DFT results

r²SCAN gives NaInSb (space group P-3m1) a volume of the conventional unit cell of 189.3 Å³, a number of atoms in the cell of 6 and a volume per atom of 31.55 Å³.
rigid-ion Morse (force field) predicts that rhombohedral Mg<sub>2</sub>ZrGeO<sub>6</sub> (space group R3) has a volume of the conventional unit cell (hexagonal axes) of 326.5 Å³ and a number of atoms in the cell of 30.
PBEsol gives trigonal AlTa (space group P3m1) a volume of the conventional unit cell of 102.5 Å³ and a number of atoms in the cell of 6.
HSE06 predicts that cubic potassium zinc trifluoride has a volume of the conventional unit cell (5 atoms) of 67.88 Å³ and a volume per atom of 13.58 Å³.